Calculated properties

[r2SCAN meta-GGA] HoNiSn2 (Pnma, orthorhombic): N_5d(EF) of Ho in states/(eV·Ho atom) = 0.39, N_3d(EF) of Ni in states/(eV·Ni atom) = 0.31, N_5s(EF) of Sn in states/(eV·Sn atom) = 0.032, N_5p(EF) of Sn in states/(eV·Sn atom) = 0.22
[r2SCAN meta-GGA] NiAs-type rhodium monotelluride, isolated S solute atom (remark: it replaces Te; with a chemical potential of -0.73 eV for the replaced atom): impurity solution energy relative to its pure element = -0.19 eV
[r2SCAN with HSE06 band edges] O4WZn2 (C2/c, monoclinic), Dy_Zn (remark: further charges may be stable): zero-phonon transition energy for hole capture by the q = -3 defect = 1.24 eV, relaxation energy for hole capture in charge state -3 = 0.68 eV, average phonon energy for hole capture in charge state -3 = 19 meV, lower bound on the HR factor for hole capture at charge -3 = 36.3, classical hole capture barrier from the configuration coordinate diagram (initial charge -3) = 0.12 eV, emission peak energy for radiative hole capture in charge state -3 = 0.56 eV
[r2SCAN meta-GGA] AlBiCa2O6 (Fm-3m, cubic): volume = 12.0 Å³ per atom
[r2SCAN meta-GGA] sudburyite (palladium monoantimonide) (P63/mmc, hexagonal): lightness in the CIE L*a*b* color space = 87, a* coordinate in CIELAB color space = -3, CIELAB yellow-blue coordinate b* = 11, chroma C* = 11
[TPSS] BaO3Pd (P63/mmc, hexagonal): effective mass of electrons = 1.06 m_e
[r2SCAN meta-GGA] S5Sc7Si (Cmcm, orthorhombic): average QTAIM charge of Sc = 1.51 e, average QTAIM charge of Si = -2.36 e, average QTAIM charge of S = -1.64 e
[r2SCAN+rVV10] Br2F10Ge(011) surface (P21/c, monoclinic), top layer F (out of 3 F), then F, Br, F, F, 2 F (out of 3 F) and BrF: out-of-plane displacement of outer fluorine atoms (positive away from the slab centre) = -0.03 Å
[HSE06 hybrid DFT] GaS (R-3m): valence band complexity factor Nv*K* from HSE06 = 3.0, smallest eigenvalue of the HSE06 hole effective mass tensor = 0.21 m_e, HSE06 hole effective mass along the heaviest direction = 2.36 m_e, minimum same-k energy spacing between the topmost valence band and the next near the valence band maximum in HSE06 = 1.57 eV, assured valence-band Fermi surface complexity factor Nv*K* from HSE06 = 3.0, assured hole DOS mass mdh calculated with the HSE06 hybrid functional = 1.09 m_e
[r2SCAN meta-GGA] Hf2ZnB2 (P-6m2): B p partial density of states at the Fermi level = 0.0523 per eV per atom of any kind
[r2SCAN meta-GGA] Hf2MoPt (Fm-3m, cubic): bulk modulus K = 189 GPa
[r2SCAN meta-GGA] BaCs2Hf2O6 (I4/mmm, tetragonal): calculated E_gap = 2.41 eV